Calculations on substitutional Sn on Ge or Si sites at the Ge/Si(110) interface (sheet concentration of 1.59×10¹⁴ atoms/cm²) with HSE yield an energy change on moving the impurity from the main interface site to a substitutional site in the silicon interior of 0.00 eV, an E_rel (substitutional, Si atomic layer 3, main interface site = 0) of 0.00 eV, a ΔE (substituting for Ge in Ge atomic layer 2, relative to the main interface site) of 0.02 eV and an energy change on moving the impurity from the main interface site to a substitutional site in the germanium interior of 0.03 eV.
Calculations on substitutional N at the SiO2/Si(111) interface, Si site, abrupt interface model (sheet concentration of 1.95×10¹⁴ atoms/cm²) with HSE (remark: another sort of site lies lower; energies inside the oxide are probably several eV too high; an idealized interface; this method failed its lab check) yield an energy change on moving the impurity from the main interface site to a substitutional site in the silicon interior of 1.02 eV, a ΔE (substituting for Si in Si atomic layer 2, relative to the main interface site) of 0.00 eV and an energy for Si-site substitution in the SiO2 interior with respect to the main interfacial site of 12.37 eV.
Calculations on silicon substituted for aluminum or indium at the interface between In0.5Al0.5As and the InP(001) substrate (sheet concentration of 1.43×10¹⁴ atoms/cm²) with r²SCAN yield an energy for In-site substitution in the InP interior with respect to the main interfacial site of 0.06 eV, a dopant energy when replacing indium in the seventh atomic layer on the InP side, referenced to the principal interface site of 0.05 eV, an energy of the impurity replacing In in the third atomic layer of InP with respect to the main interface site of 0.00 eV, an energy on the In site in the first atomic layer of InP relative to the main interface site of 0.10 eV, an energy for Al-site substitution in the In0.5Al0.5As interior with respect to the main interfacial site of 0.34 eV and an energy for In-site substitution in the In0.5Al0.5As interior with respect to the main interfacial site of 0.27 eV.
Calculations on Ti_Ni at the NiSi(001)/Si(001) interface (sheet concentration of 1.12×10¹⁴ atoms/cm²) with HSE (remark: the contact is strongly strained; an idealized interface; the same calculation in r2SCAN failed its lab check) yield an energy of the impurity replacing Ni in the third atomic layer of NiSi with respect to the main interface site of 0.00 eV and an energy for Ni-site substitution in the NiSi interior with respect to the main interfacial site of 1.88 eV.
With r²SCAN, we obtain for Sb substituting for Si at the NiSi(101)/Si(111) interface (sheet concentration of 1.95×10¹⁴ atoms/cm²) (remark: an idealized interface; this method failed its lab check) an energy change on moving the impurity from the main interface site to a substitutional site in the silicon interior of 0.93 eV, an energy at the substitutional site in the sixth Si atomic layer relative to the main interface site of 0.85 eV, an E_rel (substitutional, Si atomic layer 3, main interface site = 0) of 0.69 eV, an energy change on moving the impurity from the main interface site to a substitutional site in the first silicon atomic layer of 0.41 eV, an energy on the Si site in the first atomic layer of NiSi relative to the main interface site of 0.00 eV and an energy for Si-site substitution in the NiSi interior with respect to the main interfacial site of 1.26 eV.
With HSE, we obtain for tungsten substitution for nickel at the NiSi(010)/Si(001) interface (sheet concentration of 1.69×10¹⁴ atoms/cm²) (remark: an idealized interface; the same calculation in r2SCAN failed its lab check) an E(Ni site, 2nd NiSi atomic layer) − E(main interface site) of 0.00 eV and an energy for Ni-site substitution in the NiSi interior with respect to the main interfacial site of 0.66 eV.
With HSE, we obtain for B in place of Si at the interface of SiO2 on Si(111), graded model (1.95×10¹⁴ per cm²) (remark: a nearly equal site gives another shift; energies inside the insulator are largely the cost of charging the slab; an idealized interface; this method failed its lab check) an energy change on moving the impurity from the main interface site to a substitutional site in the silicon interior of 0.11 eV, an E_rel (substitutional, Si atomic layer 3, main interface site = 0) of 0.00 eV and a ΔE (substituting for Si in Si atomic layer 2, relative to the main interface site) of 0.10 eV.
Calculations on Se substituting for Si at the TiSi(001)/Si(111) interface (sheet concentration of 1.95×10¹⁴ atoms/cm²) with r²SCAN (remark: the contact is strongly strained; a lone dopant may differ; an idealized interface; this method failed its lab check) yield an energy change on moving the impurity from the main interface site to a substitutional site in the silicon interior of 1.91 eV, an E_rel (substitutional, Si atomic layer 3, main interface site = 0) of 1.46 eV, an energy change on moving the impurity from the main interface site to a substitutional site in the first silicon atomic layer of 0.47 eV, an energy on the Si site in the first atomic layer of TiSi relative to the main interface site of 0.00 eV, an E(Si site, 2nd TiSi atomic layer) − E(main interface site) of 0.89 eV and an energy for Si-site substitution in the TiSi interior with respect to the main interfacial site of 1.16 eV.